| Crystal | Symmetry | Method | Result |
|---|---|---|---|
| CrMn3 | Cm | r²SCAN | volume of the conventional unit cell 353.3 Å³; number of atoms in the cell 24; volume per atom 14.72 Å³ |
| rhombohedral arsenic | - | PET-OMat-S (machine-learned potential) | unit cell volume (hexagonal axes) 135.4 Å³; number of atoms in the cell 6 |
| Ti5CN4 | I4/mmm | r2SCAN+rVV10 | unit cell volume 190.9 Å³; number of atoms in the cell 20 |
| Ca3LaPb8 | P-4m2 | PET-OMat-S (machine-learned potential) | conventional cell volume (12 atoms) 416.3 Å³ |
| Sc3BC3 | P4/mmm | BLYP | unit cell volume (7 atoms) 89.57 Å³ |
| Bi2Ru2O7 | Fd-3m | r²SCAN | volume of the unit cell 1104 Å³; number of formula units Z 8 |
| Ti3CrC4 | I4/mmm | r²SCAN | unit cell volume (16 atoms) 156.8 Å³ |
| Mg2WO5 | Cmcm | HSE06 | unit cell volume 383.0 Å³; number of formula units Z 4 |
| CoSn8 | P-62m | HSE06 | conventional cell volume 224.1 Å³; number of atoms in the cell 9 |
| stishovite (SiO2) | P42/mnm | HSE06 | cell volume V (Z = 2) 46.51 Å³; volume per atom 7.751 Å³ |
| Cu2IBr3 | Pm | r2SCAN+rVV10 | conventional cell volume (6 atoms) 160.1 Å³; volume per atom 26.69 Å³ |
| ScZrN | P63mc | r²SCAN | cell volume 280.6 Å³; number of atoms in the cell 18 |
| CdZn4S2Se3 | R3m | Stillinger-Weber (force field) | cell volume (hexagonal axes) 678.7 Å³; number of atoms in the cell 30 |
| NaLiCdTiO4 | I-4 | PBEsol | cell volume V 212.1 Å³; number of formula units Z 2 |
| MgIrAgIn | P42/mmc | MACE-MPA-0 (machine-learned potential) | unit cell volume (Z = 2) 139.0 Å³ |
| Ni7MoO16 | P-1 | r2SCAN+U+rVV10 | cell volume V 242.4 Å³; number of atoms in the cell 24 |
| nickel formate dihydrate | P21/c | r2SCAN+U+rVV10 | unit-cell volume (60 atoms) 535.8 Å³; volume per atom 8.930 Å³ |
| Rb2Ag2TiSe4 | C222 | HSE06 | unit cell volume (Z = 2) 537.0 Å³ |
| rhombohedral GeSe | R3m | r²SCAN | cell volume V (hexagonal axes, 6 atoms) 141.2 Å³ |
| Cs2NaSbF6 | R-3m | r²SCAN | cell volume V (hexagonal axes, 60 atoms) 1177 Å³; volume per atom 19.61 Å³ |
| WMoPd4 | P4/mmm | EAM (force field) | unit cell volume 95.62 Å³; number of formula units Z 1 |
| LaYCl6 | P-3 | r²SCAN | unit cell volume 408.0 Å³; number of atoms in the cell 16 |
| CrTiO3 | R3c | r2SCAN+rVV10 | unit cell volume (hexagonal axes, 30 atoms) 297.0 Å³ |
| MgTaPt2 | P4/mmm | r2SCAN+D3(BJ)-ATM | volume of the unit cell 62.79 Å³; number of atoms in the cell 4 |